crystal & symmetry & theory & remark & result \\
\hline
orthorhombic WIrCoNi & Pmmm & DFT-LDA & - & unit cell volume (Z = 1) 48.64 Å³; volume per atom 12.16 Å³ \\
α-PbBiVO$_5$ & - & DFT (PBEsol) & - & unit-cell volume 251.7 Å³; number of atoms in the cell 16 \\
orthorhombic Ta$_{29}$AsN$_{50}$ & Amm2 & DFT (r2SCAN) & - & cell volume V (160 atoms) 2042 Å³; volume per atom 12.76 Å³ \\
trigonal Co$_3$MnSe$_4$ & P-3m1 & r2SCAN+rVV10 & - & cell volume V 143.0 Å³; number of atoms in the cell 8 \\
cubic Ra$_2$ScSbO$_6$ & Fm-3m & DFT (r2SCAN) & - & cell volume 578.8 Å³; number of atoms in the cell 40; volume per atom 14.47 Å³ \\
orthorhombic Mo$_3$CoNi$_2$Si$_3$ & Imm2 & PET-OMat-S (machine-learned potential) & - & unit-cell volume (Z = 2) 262.3 Å³ \\
tetragonal YScZr$_6$Cu$_4$ & I4mm & r2SCAN+SOC & - & cell volume (24 atoms) 477.2 Å³ \\
trigonal Co$_3$RuPd$_2$ & P-3m1 & DFT (r2SCAN) & - & cell volume V (12 atoms) 153.8 Å³; volume per atom 12.82 Å³ \\
trigonal Cd$_3$ZnS$_4$ & P3m1 & DFT (PBEsol) & - & unit-cell volume 186.3 Å³; number of atoms in the cell 8 \\
monoclinic BaSnMoO$_6$ & Pc & DFT (r2SCAN) & - & unit-cell volume (Z = 4) 559.8 Å³ \\
hexagonal germanium monoxide (GeO) & P6$_3$mc & vdW-DF2 & - & unit cell volume (8 atoms) 149.7 Å³ \\
NaAgS & Cmme & DFT (PBEsol) & - & unit-cell volume 283.0 Å³; number of formula units Z 4 \\
tetragonal TiRuAl$_2$ & I-4m2 & DFT (PBEsol) & - & unit cell volume 113.3 Å³; number of formula units Z 2 \\
hexagonal vanadium diboride & - & BEEF-vdW & - & cell volume V (3 atoms) 23.51 Å³ \\
cubic Ni$_3$Fe & Fm-3m & MACE-MPA-0 (machine-learned potential) & - & volume of the unit cell (16 atoms) 179.8 Å³ \\
triclinic Lu$_2$Sc$_4$TaO$_{12}$ & P1 & DFT (PBEsol) & - & unit cell volume (Z = 1) 222.1 Å³ \\
orthorhombic CdZnSe$_2$ & Pna2$_1$ & hybrid DFT (HSE06) & - & unit cell volume 414.4 Å³; number of formula units Z 4 \\
hexagonal TiNiGa & P-62m & DFT-LDA & - & unit cell volume (9 atoms) 117.4 Å³ \\
CaNi4AsP2 & P4/mmm & PET-OMat-S (machine-learned potential) & - & unit-cell volume 112.2 Å³; number of formula units Z 1 \\
monoclinic Cu$_{16}$Zn$_7$InSn$_8$NTe$_7$Se$_{24}$ & Cm & HSEsol & - & unit-cell volume 3022 Å³; number of formula units Z 2 \\
pyrochlore-type tungsten(VI) oxide & - & DFT (r2SCAN) & - & unit cell volume (64 atoms) 1076 Å³ \\
BaSr3Zr4O12 & Pm & rigid-ion Morse (force field) & doubtful & volume of the unit cell 285.6 Å³; number of atoms in the cell 20 \\
monoclinic SnSi$_3$O$_8$ & C2 & DFT-LDA & - & volume of the unit cell (24 atoms) 303.6 Å³; volume per atom 12.65 Å³ \\
cubic ZrPtGa & F-43m & DFT (r2SCAN) & - & unit-cell volume 239.3 Å³; number of atoms in the cell 12; volume per atom 19.94 Å³ \\